Simulation summary

- La5P4Se (Immm), (010) surface, ending in La5P4Se over La5P4Se: r2SCAN+rVV10 surface energy σ 0.80 J/m2
- Sn2SrZn (Cmcm), (111) surface plane: r²SCAN surface energy σ 0.53 J/m2
- bismuth indate (BiInO3) (C2/c), (111) surface plane, terminated by half a layer of O over Bi: r²SCAN surface energy σ 0.75 J/m2
- Au5Pd4Sc (P-1), (001) surface plane, d_slab = 12.1 Å: r²SCAN surface energy σ 1.33 J/m2
- BaBi2Zn2 (I4/mmm), (100) surface plane, d_slab = 10.0 Å: GGA-PBEsol surface energy σ 0.43 J/m2
- S4V5 (I4/m), (100) surface plane, terminated by S over V: r²SCAN surface energy σ 1.11 J/m2
- Ni2SnTb2 (Immm), (001) surface plane, without spin polarization: r²SCAN surface energy σ 1.23 J/m2
- BaZnOS (P3m1), (11-20) surface, 8.0 Å film: GGA-PBEsol surface energy σ 0.50 J/m2